Computed values

crystal  space group  system  observed  functional  remark  result
chalcopyrite ZnSiAs₂  -  -  electronic permittivity = 10.308 (in the basal plane)  r2SCAN  -  high-frequency dielectric constant 10.98; wavenumber of the lowest optical phonon at the Γ point 81 cm-1; highest phonon frequency at Γ with the non-analytical term correction 409 cm-1
half-Heusler TiPtGe  -  interstitial hydrogen  -  r2SCAN with HSE06 band edges  -  zero-phonon energy for electron capture at a centre of charge 0 1.05 eV; lattice reorganization energy λ (e⁻ capture, initial q = 0) 0.13 eV; mean energy of the phonons coupled to electron capture by a center of charge 0 33 meV; lower limit of the Huang-Rhys parameter for electron capture at q = 0 3.9; classical barrier for nonradiative electron capture in the 0 charge state 1.66 eV; luminescence band maximum for radiative capture of an electron by the defect with charge 0 0.92 eV
orthorhombic BaCu₂ZrS₄  I222, #23  -  -  r2SCAN shifted to the HSE06 gap  -  calculated absorption onset energy minus bandgap 0.22 eV; absorption threshold for vertical transitions at α = 10 μm⁻¹ 2.87 eV; direct optical absorption coefficient α at λ = 589 nm 0.00 per μm; ideal PCE at 0.5 μm absorber thickness (direct transitions only) 13.6 %
LiTaOsGe  F-43m  -  -  r2SCAN shifted to the HSE06 gap  -  static refractive index n(0) 4.24; high-frequency dielectric constant 18.0; refractive index at 589 nm 5.68; absorption threshold for vertical transitions at α = 1 μm⁻¹ 2.22 eV; calculated absorption onset energy minus bandgap 1.02 eV; absorption threshold for vertical transitions at α = 10 μm⁻¹ 2.24 eV
Sr3Mn2WO9  P-3m1  -  -  r2SCAN  -  calculated total gap width in the non-metallic spin channel 2.46 eV
monoclinic ZrO₂  P2₁/c, #14  gallium atom occupying a zirconium lattice site  -  HSE06  -  E(0/1−) - E_VBM 0.78 eV; E_CBM - E(0/1−) 4.42 eV
monoclinic Mn₂P₂S₇  C2, #5  -  -  r2SCAN  -  average volume per atom 22.8 Å^3/atom
triclinic C₇H₁₇NO₇S  P-1, #2  -  -  r2SCAN+rVV10  -  electron effective mass at 14° from [1−1−1] 0.77 mₑ; electron effective mass at 9° from [11−1] 0.94 mₑ; electron effective mass at 23° from [101] 1.9 mₑ
rhombohedral Li₄Pu₃HfS₈  R-3m, #166  -  -  r2SCAN  -  calculated total gap width in the non-metallic spin channel 2.63 eV
rhombohedral BaPt₃In₄  R-3m, #166  -  -  r2SCAN  -  electric field gradient (EFG) V_zz at barium nuclei -5.54 ×10²¹ V/m²; EFG asymmetry parameter η at the Ba site 0.00; Ba NQCC (absolute value) 31.6 MHz; highest nuclear quadrupole resonance frequency of barium 15.8 MHz
GaN–Si₀.₇Zr₀.₃O₂ interface  -  -  -  r2SCAN with hybrid band edges  a learned potential made the glass  valence band offset (barrier for holes) 1.869 eV
cubic Rb₂NaFeBr₆  Fm-3m, #225  -  -  PBEsol  not the ground state; doubtful  hole effective mass (harmonic mean over directions) 1.309 mₑ; second-order elastic constant C11 36.99 GPa; second-order elastic constant C12 11.15 GPa
orthorhombic KLiNb₂O₆  Amm2, #38  -  -  r2SCAN  -  electron band mass 0.58 mₑ
trigonal CaZrSeO₆  P312, #149  +0.8% (11-20) biaxial strain  -  HSE06  -  calculated VBM–CBM gap 3.92 eV
orthorhombic BaSn₂O₃  Imma, #74  -  -  r2SCAN with spin–orbit coupling  The undoped crystal's own electrons and holes change the coefficient by 10 μV/K or more up to 10¹⁸ per cm³ at 900 K, and the second set's often at heavier doping and lower temperature too. Those values hang on the gap, and on giving electrons and holes the same relaxation time. r2SCAN usually makes a gap too narrow. HSE06 gives these bands a gap of 1.28 eV  undoped electrical conductivity over relaxation time at 600 K 0.00095 ×10¹⁸ per Ω m s; undoped electrical conductivity over relaxation time at 900 K 0.034 ×10¹⁸ per Ω m s
In3Se2  R-3m  -  -  r2SCAN+rVV10  -  elastic stiffness C11 71.7 GPa; elastic stiffness C12 27.4 GPa; elastic stiffness C13 30.9 GPa; elastic stiffness C33 54.3 GPa; elastic stiffness C44 29.7 GPa; elastic stiffness C14 -11.9 GPa
α-GeTe  R3m, #160  uniaxially strained by +1% along [1-100]  -  r2SCAN  -  lowest optical phonon frequency at Γ (imaginary shown as negative) 97.62 cm-1
glassy (In$_{2}$O$_{3}$)$_{0.481}$(ZnO)$_{0.326}$(ZrO$_{2}$)$_{0.193}$  -  -  -  r2SCAN  a learned potential made the glass  static dielectric constant ε_0 16.214
hexagonal Sc₄InSiN₂  P-6m2, #187  -  -  r2SCAN  -  elastic stiffness C11 228 GPa; elastic stiffness C12 65.2 GPa; elastic stiffness C13 62.3 GPa; elastic stiffness C33 243 GPa; elastic stiffness C44 83.2 GPa
monoclinic Na₂ZnFeF₆  C2/m, #12  superlattice period 1 + 1  -  PBEsol  -  average volume per atom 11.5 Å^3/atom
orthorhombic LaMnInSe₃  Cmcm, #63  -  -  r2SCAN+rVV10  -  net spin moment 0.00 Bohr magnetons per atom
tetragonal YZrTe  P4/nmm, #129  -  -  HSE06  -  calculated VBM–CBM gap 0.00 eV
orthorhombic BaZnMnSe₃  Cmcm, #63  -  -  r2SCAN+rVV10  -  rms displacement u_rms of Mn along [100] at T = 298 K 0.122 Å; r.m.s. amplitude of vibration of manganese parallel to the b axis at 298 K 0.143 Å; Mn c-axis RMS displacement at 298 K 0.111 Å; rms displacement u_rms of Se along [100] at T = 298 K 0.104 Å; r.m.s. amplitude of vibration of selenium parallel to the b axis at 298 K 0.108 Å; Se c-axis RMS displacement at 298 K 0.103 Å
monoclinic SrN₃Cl  P2₁/m, #11  -  -  r2SCAN  doubtful  hole effective mass (harmonic mean over directions) 9.254 mₑ
P4/mmm TiAlN2(001) [rock salt (100)] on P63/mmc K3As(10-11)  -  -  -  r2SCAN+rVV10  -  shortest distance across the interface 2.54 Å; interface dipole Δ 0.50 eV
tetragonal Sr₂Pt₄GaGe₃  P-4m2, #115  -  -  r2SCAN  -  density of electronic states at ε_F 0.50 per eV per atom
monoclinic AgAlGe₂O₆  C2/c, #15  at a temperature of 300 K  -  r2SCAN  -  upper cut-off frequency enclosing 50% of the integrated spectral thermal conductivity κ(ω) for 100 nm grains 106 cm-1; upper cut-off frequency enclosing 90% of the integrated spectral thermal conductivity κ(ω) for 100 nm grains 321 cm-1
rhombohedral NdCuO₃  R-3c, #167  -  -  r2SCAN+U  4f levels left out  calculated minimum direct band gap 1.13 eV
Fr5RbH6  C2/m  -  -  r2SCAN+rVV10  -  energy offset between the first and second valence bands 0.28 eV
tetragonal YMg₄Zn₂  P4₂/mnm, #136  -  -  r2SCAN  -  formation enthalpy -0.15 eV atom⁻¹
marcasite-type NaO₂  -  -  density = 2.25 g/cm³ (marcasite type (III), below -77 C)  r2SCAN  -  rigidity modulus 12.1 GPa; elastic modulus (E) 32.7 GPa; Poisson's ratio (μ) 0.35; density 2.31 g/cm³; K 33.6 GPa; elastic anisotropy index Aᵁ 4.1
triclinic SiO₂  P1, #1  uniaxially strained by +1% along [100]  -  Tersoff (force field)  -  strain energy E_s 0.410 meV/atom; uniaxial stress σ (positive in tension) 0.728 GPa